Computed values

DD-r²SCANH gives MgAl₃SiN₅ (#4) an excess of the least direct gap over the band gap by DD-r2SCANH of 0.02 eV.

GGA-PBEsol predicts that Ti2FeN (R-3m) has a magnetic moment of 0.16 μB per atom.

r²SCAN gives Zr3Ru2IrGa3 (P-62m) a resistivity times mean free path along worst axis of 20.9 ×10⁻¹⁶ Ω m².

r²SCAN+rVV10 gives AgAuAlGaSe₄ (#82) a hole mass (harmonic mean over directions) of 0.266 m_e.

HSE12 predicts that the barium titanium rhodium phosphide BaTiRhP₂ (#22) has a density of states within about 0.4 eV of the Fermi level of 0.274 states/eV per atom.

GGA-PBEsol predicts that AlYZn₂ intermetallic (#225) has a lowest optical phonon at the zone centre (negative if imaginary) of 136.2 cm⁻¹.

r²SCAN predicts that the lithium barium magnesium germanide Li₂BaMg₂Ge₂ (#166) has a mean Bader basin volume (Li) of 3.9 Å³, a mean Bader basin volume (Ba) of 31.3 Å³, a mean Bader basin volume (Mg) of 8.0 Å³ and a mean Bader basin volume (Ge) of 52.2 Å³.

r²SCAN+rVV10 predicts that Cd2ZnS3 (Cmc21) (temperature: 300) has a lattice thermal conductivity in its best direction at 300 K by the Boltzmann equation in r2SCAN of 8.14 W/(m K), a mean lattice thermal conductivity with one isotope of each element at 300 K by the Boltzmann equation in r2SCAN of 8.02 W/(m K), a share of the heat-carrying phonons' scattering that is by four-phonon collisions at 300 K by the Boltzmann equation in r2SCAN of 25.2 %, a free path beyond which half of the heat is carried at 300 K by the Boltzmann equation in r2SCAN of 139.5 nm, a lattice thermal conductivity along a at 300 K by the Boltzmann equation in r2SCAN of 7.34 W/(m K) and a lattice thermal conductivity along b at 300 K by the Boltzmann equation in r2SCAN of 7.78 W/(m K).

r²SCAN gives EuPtGe (P213) a log moment slope with log volume of 0.07 and a hydrostatic bulk modulus of 83.7 GPa.

r²SCAN gives Fe2PdAu (P4/mmm) an absorption of a small sphere in water (400 to 700 nm) of 20 μm²/μm³ and an absorption of a small sphere in water (700 to 1350 nm) of 4.2 μm²/μm³.

r²SCAN gives CuZn2WO6 (P21/c) a cohesive energy with spin-orbit coupling of 4.81 eV/atom.

r²SCAN predicts that Sr₂Mg₄CuAu intermetallic (#12) (2 + 2 superlattice) has a formation energy of -0.30 eV per atom.

r²SCAN predicts that Ag₃Au₁₂Sn intermetallic (#123) has a formation energy of -0.03 eV per atom.

r²SCAN+rVV10 gives Tl3AsS3 (R3m) a field gradient Vzz (S) of 13.3 ×10²¹ V/m², a field gradient's asymmetry (S) of 0.18, a quadrupole coupling size (S) of 22.3 MHz and a highest NQR line (S) of 11.2 MHz.

r²SCAN gives Y9Mg3C2 (P-3m1) (remark: metallic, and in good metals electrons carry most of the heat) a bulk over shear modulus of 2.11, a longitudinal sound speed of 4.70 km/s, a transverse sound speed of 2.53 km/s, a mean sound speed of 2.82 km/s, a Debye temperature of 281 K and a minimum lattice thermal conductivity of 0.60 W/(m K).

r²SCAN+DMFT at 600 K with a fixed double counting predicts that ZrNb3Fe6Ga2 (P3m1) (double counting: fixed, bands: r2scan, kelvin: 600) has a magnetic ions' share of the states at the poorer edge of the gap by DMFT, taken as 0 if there is no gap or a wide band sets it of 0.00 %.